* rhombohedral ordered CdTe0.75Se0.25 (space group #160), Se-on-Cd antisite defect (Se_Cd), site 3a at 0 0 0.74, in the growth that favours it most: r2SCAN+rVV10 with HSE06 band edges (remark: further charges may be stable) formation energy (E_F = E_g/2) 1.90 eV
* C15H13N5O2 (space group Pc): r2SCAN+rVV10 average atomic basin volume of carbon from Bader analysis 10.0 Å³, average atomic basin volume of hydrogen from Bader analysis 5.9 Å³, average atomic basin volume of oxygen from Bader analysis 18.7 Å³, average atomic basin volume of nitrogen from Bader analysis 12.6 Å³
* monoclinic Ni3PS (space group #11): r²SCAN EFG V_zz (P) 1.94 ×10²¹ V/m², EFG asymmetry parameter η at the P site 0.24, EFG V_zz (S) 1.65 ×10²¹ V/m², EFG asymmetry parameter η at the S site 0.86, magnitude of C_Q(S) 2.76 MHz, highest nuclear quadrupole resonance frequency of sulfur 1.54 MHz
* monoclinic MoCrP4 (space group #8): r²SCAN calculated band gap E_g 0.00 eV
* monoclinic LaSmNBr3 (space group #12): r2SCAN+rVV10 (remark: 4f levels left out) energy above the ground-state hull 29 meV per atom, calculated density 5.42 g/cm³
* Fe3Cr12S20 (space group P-1): r²SCAN calculated insulating-spin bandgap 1.38 eV
* monoclinic Sr2Ti6O11N2 (space group #8): r²SCAN r2SCAN gap without SOC 2.24 eV
* tetragonal Mg3In4 (space group #139): r²SCAN DOS at the Fermi level 0.40 per eV per atom
* tetragonal CoSe (space group P4/nmm): r2SCAN+rVV10 Co 3d contribution to N(E_F) in states per eV per Co atom 0.92, Se 4p contribution to N(E_F) in states per eV per Se atom 0.46
* orthorhombic Ba2AuAl3 (space group #69): r²SCAN DOS at the Fermi level 0.91 per eV per atom
* HoRh(111)/Ru(0001) stack: r2SCAN+rVV10 ideal work of separation (W_sep) 3.86 J m-2, d_min (film–substrate) 2.67 angstrom, contact potential difference -1.17 eV
* tetragonal CoRh2Pt (space group #123): r²SCAN EFG V_zz (Co) 4.35 ×10²¹ V/m², EFG asymmetry parameter η at the Co site 0.00, magnitude of C_Q(Co) 44.2 MHz, highest nuclear quadrupole resonance frequency of cobalt 9.48 MHz, EFG V_zz (Rh) 1.15 ×10²¹ V/m²
* tetragonal ZrTiGe (space group #129): PET-OMAD-S (machine-learned potential) formation energy from the elements -0.82 eV atom⁻¹
* monoclinic Zn3Te2Se (space group #9): r2SCAN and r2SCAN+rVV10 (remark: signs depend on the cell's orientation) ionic contribution to the Pockels coefficient r33 0.20 pm/V, ionic contribution to the Pockels coefficient r21 0.11 pm/V, ionic contribution to the Pockels coefficient r62 0.12 pm/V, ionic contribution to the Pockels coefficient r11 -0.13 pm/V, ionic contribution to the Pockels coefficient r42 -0.08 pm/V, ionic contribution to the Pockels coefficient r51 -0.09 pm/V
* Pna21 ZnCl2(100) on Pna21 ZnSiN2(100), fit 2: r2SCAN+rVV10 with HSE06 band edges VBM of ZnCl2 relative to ZnSiN2 -2.52 eV, CBM of ZnCl2 relative to ZnSiN2 -1.83 eV
* monoclinic CuAlSe2 (space group #8), on the lattice of CuAlS2: PBEsol reflectance (589 nm) 29.47 %, n(589 nm) 3.306, extinction coefficient k at 589 nm 0.456, n(193 nm) 2.180, extinction coefficient k at 193 nm 2.430 [expt.: unstrained CuAlSe2 (chalcopyrite, I-42d): refractive index 2.6]
* monoclinic Nb3Ni2AgAl15 (space group #8): r²SCAN electronic DOS in a window of about ±0.4 eV centered on the Fermi energy 0.409 states/eV per atom
* orthorhombic Y2CoB6 (space group #55): r²SCAN DOS at the Fermi level 0.20 per eV per atom
* monoclinic KTlIn2F4 (space group #6): r²SCAN effective mass of electrons 0.54 mₑ
* cubic K3AlF6 (space group #225): r²SCAN r2SCAN gap without SOC 7.42 eV
* monoclinic YScSi2O7 (space group #5): r²SCAN (remark: signs depend on the cell's orientation) NLO coefficient d14 0.72 pm/V, NLO coefficient d22 0.48 pm/V, NLO coefficient d23 -0.42 pm/V, NLO coefficient d16 0.25 pm/V
* Sb4O4TeS (space group Cmmm): PBEsol cell volume per atom 17.1 A^3/atom
* cubic Ag2ZrIn (space group #225): r²SCAN DOS at the Fermi level 0.36 per eV per atom
* Pm-3m PaIr3(110) on P63/mmc SrCuAs(10-12): r2SCAN+rVV10 with HSE06 band edges (remark: this method failed a lab check: a barrier's change between two metals on one substrate) n-type barrier height 0.59 eV, p-type barrier height -0.07 eV
* PuO2Cl2 (space group Pnma): r2SCAN+U μ_Pu 1.62 Bohr magnetons
* tetragonal MnPd5S (space group #123): r2SCAN+rVV10 K_0 166 GPa
* tetragonal Li4OI2 (space group #139): r2SCAN+D3(BJ)-ATM lowest zone-center optical phonon frequency (negative if imaginary) 65.55 cm-1, ⟨ε_∞⟩ 3.773, mean long-wavelength refractive index 1.942, refractive index difference n_e − n_o -0.017
* monoclinic YAu3Ga2 (space group #12): r²SCAN ε″ (interband, 3 eV) 11, ε″ (interband, 5 eV) 6.7
* trigonal ReFePt (space group #156): PET-OMat-S (machine-learned potential) (remark: not the ground state) C44 99.55 GPa, Hill-averaged Poisson ratio 0.217, isotropic aggregate V_P 3.924 km s⁻¹, speed of sound (shear waves, polycrystal) 2.358 km s⁻¹, Debye characteristic temperature from elastic data 321.1 K
* PdAgO2 (space group Pmmm): PBEsol calculated band gap E_g 0.00 eV
* tetragonal Rb2CuZnF6 (space group #139): r²SCAN magnetic moment 0.00 μB/atom
* MgGa2I8 (space group C2/m): r2SCAN+rVV10 r.m.s. amplitude of vibration of iodine parallel to the a axis at 298 K 0.170 angstrom, RMS atomic displacement (I, b axis, 298 K) 0.188 angstrom, I c-axis RMS displacement at 298 K 0.161 angstrom